Calculated properties

Compound  Symmetry  System  measured  Theory  Remark  Result
monoclinic RhYLa$_{2}$O$_{6}$  P2$_{1}$/c  F$_{\mathrm{O}}$, 4e (0.15, 0.04, 0.26), under optimal growth conditions for forming this defect  -  r²SCAN with HSE06 band edges  -  formation energy with the Fermi level at midgap 1.82 eV
tetragonal Al$_{7}$Ba$_{2}$Si  P-4m2  -  -  PET-OMat-S (machine-learned potential)  -  C44 31.56 GPa; Poisson's ratio (Hill) 0.289; longitudinal sound velocity v$_{l}$ (polycrystalline) 4.973 km s⁻¹; transverse sound velocity v$_{t}$ of the polycrystalline aggregate 2.710 km s⁻¹; θ$_{D}$^el 314.4 K
trigonal SnBiCsBr$_{6}$  P312  -  -  r²SCAN+rVV10  -  volume per atom 42 Å^3/atom
orthorhombic CdHg$_{2}$Te$_{2}$Se  Cmc2$_{1}$  -  -  r²SCAN + spin-orbit coupling  The undoped crystal's own electrons and holes change the coefficient by 10 μV/K or more up to 10¹⁹ per cm³ at 300 K, up to 10²⁰ at 600 K and up to 10²⁰ at 900 K, and the second set's often at heavier doping and lower temperature too. Those values, of which some even have their sign reversed, hang on the gap, and on giving electrons and holes the same relaxation time. r2SCAN can close a real gap. HSE06 gives these bands a gap of 0.25 eV  intrinsic S$_{cc}$(300 K) -92 μV K⁻¹; intrinsic S$_{cc}$(600 K) -87 μV K⁻¹; intrinsic S$_{cc}$(900 K) -84 μV K⁻¹
orthorhombic Pt$_{5}$LaSi$_{3}$  Cmcm  -  -  r²SCAN  -  Si 3p orbital occupancy per atom 2.8; occupied Si 3p band center relative to the Fermi level -4.67 eV
Au2MnGeSe4  I-42m  -  -  r²SCAN  -  volume per atom 25 Å^3/atom
monoclinic Cu$_{2}$RbBrCl$_{2}$  P2$_{1}$/m  -  -  r²SCAN + spin-orbit coupling  -  energy separation of the spin-split valence bands 0.00 meV; linear-in-k valence-band spin-splitting parameter 0.00 eV Å; conduction-band spin splitting 0.00 meV; conduction band spin splitting parameter α$_{c}$ 0.00 eV Å
tetragonal Ag$_{2}$YSi$_{2}$  I4/mmm  -  -  r²SCAN  -  electron–phonon mass-enhancement parameter λ 0.20; relative contribution of the three lowest phonon branches to λ 17 %; critical temperature for superconductivity 0.00 K; superconducting Tc from anisotropic theory 0.00 K; renormalized Sommerfeld coefficient γ$_{0}$(1 + λ$_{ep}$) 2.7 mJ/(K² mol of formula units); DOS at E$_{F}$ summed over both spin channels 0.19 per eV per atom
CuScSeS  C2/m  -  -  r²SCAN  -  heat of formation -1.4 eV per atom
orthorhombic Sr$_{2}$BaO$_{3}$  Immm  Cl$_{\mathrm{O}}$, 4j, frac. coords. 0.5 0 0.18  -  r²SCAN with HSE06 band edges  further charges may be stable  (+1/0) level relative to the valence band maximum 3.92 eV; (+1/0) level's depth below the conduction band minimum 0.01 eV
cubic V$_{2}$TiO$_{7}$  Pa-3  -  -  r²SCAN  -  Ti 3d orbital occupancy per atom 1.9; centre of gravity of the occupied Ti 3d states with respect to the top of the valence band -3.27 eV; V 3d orbital occupancy per atom 2.9; centre of gravity of the occupied V 3d states with respect to the top of the valence band -3.27 eV; O 2p orbital occupancy per atom 4.8; centre of gravity of the occupied O 2p states with respect to the top of the valence band -2.20 eV
Rh4Cd3Pb  Im-3m  -  -  GGA-PBEsol  -  bulk modulus B 165 GPa
tetragonal Cu$_{4}$W  I4/mmm  -  -  r²SCAN+SOC  -  volume per atom 12 Å^3/atom
K2MgMnF6  P4/mmm  -  -  r²SCAN+U shifted to the HSE06 gap  -  threshold energy for direct absorption of 1 per micrometer 6.71 eV; calculated excess of the optical onset over the energy gap 1.07 eV; threshold energy for direct absorption of 10 per micrometer 7.83 eV; linear absorption coefficient (direct transitions, 589 nm) 0.00 per μm; ideal solar cell efficiency η (thickness L = 0.5 μm, direct absorption) 0.0 %
orthorhombic In$_{2}$BiS$_{4}$  Imma  mobile holes (h⁺)  -  r²SCAN + spin-orbit coupling  The undoped crystal's own electrons and holes change the coefficient by 10 μV/K or more up to 10²¹ per cm³ at 300 K, up to 10²¹ at 600 K and up to 10²¹ at 900 K, and the second set's often at heavier doping and lower temperature too. Those values, of which some even have their sign reversed, hang on the overlap, and on giving electrons and holes the same relaxation time. r2SCAN can close a real gap. HSE06 gives these bands no gap  Seebeck coefficient (1e+18 cm⁻³ doping, 600 K) -6 μV K⁻¹; Seebeck coefficient (1e+19 cm⁻³ doping, 600 K) -6 μV K⁻¹; Seebeck coefficient (1e+20 cm⁻³ doping, 600 K) -7 μV K⁻¹; Seebeck coefficient (1e+21 cm⁻³ doping, 600 K) -11 μV K⁻¹
NbSbO4  Pna21  at 300 K  -  r²SCAN  -  lattice thermal conductivity κ$_{L}$ 2.0 W/(m K); κ$_{L}$ (isotopically pure) 2.0 W/(m K); phonon thermal conductivity for a grain size of 100 nm 1.8 W/(m K); lattice thermal diffusivity α$_{L}$ 0.86 mm²/s; volumetric specific heat at constant volume 2.37 MJ/(m³ K); heat-capacity-weighted anharmonic linewidth (% of frequency) 3.5
monoclinic Cu$_{2}$SiSe$_{3}$  Cc  -  -  r²SCAN with the gap of HSE06, with independent particles  -  film extinction coefficient at 248 nm 1.56; film refractive index at 248 nm 2.41
Chevrel-phase YMo6S8  R-3  -  -  r²SCAN  -  shear modulus μ 46.5 GPa; Young modulus 120 GPa; Poisson's ratio ν 0.29; density 5.60 g/cm³; K 90.3 GPa; Ranganathan–Ostoja-Starzewski anisotropy index 1.3
trigonal V$_{2}$BiCs$_{3}$O$_{8}$  P-3m1  -  -  r²SCAN  -  E(VB) − E(VB−1) 0.07 eV
FePt(001) contact to cubic CdS(100)  -  -  -  r²SCAN+rVV10 with HSE06 band edges  this method failed a lab check: a barrier's change between two metals on one substrate  n-type Schottky barrier height 0.655 eV; p-type Schottky barrier height 1.45 eV
cubic Ru$_{2}$Cd$_{2}$O$_{7}$  Fd-3m  -  -  r²SCAN  -  ΔE$_{hull}$ 0.0 meV/atom; cohesive energy per atom 4.36 eV per atom; density 6.88 g/cm³
VIr2Zn  P4/mmm  Cu substituting for Zn, 1 in 8  -  HSE  -  ΔE$_{sub}$ 0.8 eV
orthorhombic Pt$_{6}$Ni$_{5}$V  Cmmm  -  -  r²SCAN + spin-orbit coupling  -  magnetocrystalline anisotropy constant 2.04 MJ/m³; MCA energy 0.34 meV per magnetic atom; anisotropy field B$_{a}$ 16 T; magnetic hardness parameter κ 4.89; BH_max limit 21 kJ/m³; net spin magnetization 0.33 T
inverse spinel Fe$_{2}$CuO$_{4}$  Imma  -  Fe2CuO4 (tetragonal spinel, I41/amd): density 5.35 g/cm³ (X-ray density)  r²SCAN  -  density 5.42 g/cm³; cohesive energy per atom 4.91 eV per atom